{"compound": "magnesium selenite (MgSeO₃)", "space_group": "Pnma", "method": "r2SCAN", "energy above hull (E_hull) [meV atom⁻¹]": 37, "energy of cohesion [eV atom⁻¹]": 4.31, "ρ [g/cm³]": 4.42}
{"compound": "I8 In1 K3 Tl4", "space_group": "R3̄m", "method": "r²SCAN+rVV10", "energy above hull (E_hull) [meV atom⁻¹]": 22, "energy of cohesion [eV atom⁻¹]": 2.69, "ρ [g/cm³]": 5.06, "formation energy per atom including spin-orbit coupling [eV atom⁻¹]": -0.990}
{"compound": "Ba1 K1 S4 Sb1", "space_group": "P2₁/m", "method": "r²SCAN+rVV10", "energy above hull (E_hull) [meV atom⁻¹]": 19, "energy of cohesion [eV atom⁻¹]": 3.84, "ρ [g/cm³]": 3.38, "formation energy per atom including spin-orbit coupling [eV atom⁻¹]": -1.228}
{"compound": "Na2FeGeF6", "space_group": "P1", "method": "r²SCAN+U", "energy above hull (E_hull) [meV atom⁻¹]": 150, "ρ [g/cm³]": 3.56}
{"compound": "Ca1 O5 Ti2", "space_group": "Pbam", "method": "r2SCAN", "energy above hull (E_hull) [meV atom⁻¹]": 0.0, "energy of cohesion [eV atom⁻¹]": 6.62, "ρ [g/cm³]": 3.80}
{"compound": "C₁₀H₁₆Li₄N₂O₁₀", "space_group": "P1̄", "method": "r²SCAN+rVV10", "energy above hull (E_hull) [meV atom⁻¹]": 122, "energy of cohesion [eV atom⁻¹]": 4.64, "ρ [g/cm³]": 1.67}
{"compound": "C16H20BrN", "space_group": "P21", "method": "r²SCAN+rVV10", "energy above hull (E_hull) [meV atom⁻¹]": 151, "energy of cohesion [eV atom⁻¹]": 4.72, "ρ [g/cm³]": 1.50}
{"compound": "Cs2 H1 P1 Zn1", "space_group": "P2₁/m", "method": "r²SCAN+rVV10", "energy above hull (E_hull) [meV atom⁻¹]": 28, "energy of cohesion [eV atom⁻¹]": 2.27, "ρ [g/cm³]": 4.12}